Computed values

[r²SCAN+rVV10] C6H4Cl2MnN2 (space group P21/c): isochoric heat capacity C_V at T = 50 K = 56 J/(mol K), isochoric heat capacity C_V at T = 100 K = 104 J/(mol K), isochoric heat capacity C_V at T = 200 K = 152 J/(mol K), isochoric heat capacity C_V at T = 298 K = 188 J/(mol K), isochoric heat capacity C_V at T = 600 K = 262 J/(mol K), isochoric heat capacity C_V at T = 1000 K = 310 J/(mol K)
[DFT-r2SCAN] O6 Pd1 Rb2 Tl2 (space group C2/m): isochoric heat capacity C_V at T = 50 K = 65 J/(mol K), isochoric heat capacity C_V at T = 100 K = 119 J/(mol K), isochoric heat capacity C_V at T = 200 K = 195 J/(mol K), isochoric heat capacity C_V at T = 298 K = 230 J/(mol K), isochoric heat capacity C_V at T = 600 K = 262 J/(mol K), isochoric heat capacity C_V at T = 1000 K = 270 J/(mol K)
[DFT-r2SCAN] Hf1 N3 P1 (space group C2/c): isochoric heat capacity C_V at T = 50 K = 11.0 J/(mol K), isochoric heat capacity C_V at T = 100 K = 27.0 J/(mol K), isochoric heat capacity C_V at T = 200 K = 57.0 J/(mol K), isochoric heat capacity C_V at T = 298 K = 78.0 J/(mol K), isochoric heat capacity C_V at T = 600 K = 107.0 J/(mol K), isochoric heat capacity C_V at T = 1000 K = 117.5 J/(mol K)
[DFT-r2SCAN] Ca1 F6 Zn2 (space group P-31m): isochoric heat capacity C_V at T = 50 K = 36.0 J/(mol K), isochoric heat capacity C_V at T = 100 K = 97.2 J/(mol K), isochoric heat capacity C_V at T = 200 K = 168.3 J/(mol K), isochoric heat capacity C_V at T = 298 K = 195.3 J/(mol K), isochoric heat capacity C_V at T = 600 K = 216.9 J/(mol K), isochoric heat capacity C_V at T = 1000 K = 221.4 J/(mol K)